Task: estimate the DFT (r2SCAN) result for TmTe in I41md (remark: 4f moments left out).
Answer: magnetic moment 0.00 μB/formula unit

Task: estimate the DFT-PBEsol result for Co3PdNi2 in Amm2 (remark: another spin order may be lower).
Answer: magnetic moment 6.90 μB/formula unit

Task: estimate the r²SCAN+U+rVV10 result for orthorhombic BiNi2TiO6 in Pbcn.
Answer: magnetic moment 0.00 μB/formula unit

Task: estimate the DFT (r2SCAN) result for Tl2AgAuS2 in C2/c.
Answer: magnetic moment 0.00 μB/formula unit

Task: estimate the r²SCAN+rVV10 result for trigonal PbSb2Te4 in P-3m1.
Answer: magnetic moment 0.00 μB/formula unit

Q: What does r²SCAN+U give for monoclinic CuNiO(SO4) in C2/c?
A: The magnetic moment is 0.00 μB/formula unit.

Q: What does r²SCAN+rVV10 give for trigonal Ti3TaC3O2 in P3m1?
A: The magnetic moment is 0.00 μB/formula unit.

Q: What does optB86b-vdW give for trigonal bismuth monosulfide in P-3m1?
A: The magnetic moment is 0.00 μB/formula unit.

Task: estimate the r²SCAN+rVV10 result for orthorhombic chromium(III) arsenite in Pnma.
Answer: magnetic moment 0.00 μB/formula unit

Q: What does r²SCAN+U+rVV10 give for monoclinic RbMnTi2O6 in C2/m?
A: The magnetic moment is 0.00 μB/formula unit.

Task: estimate the LDA (VWN) result for rhombohedral W2Co3Cu in R-3m.
Answer: magnetic moment 0.00 μB/formula unit

Q: What does DFT (r2SCAN) give for monoclinic Sr2IO5 in C2?
A: The magnetic moment is 0.00 μB/formula unit.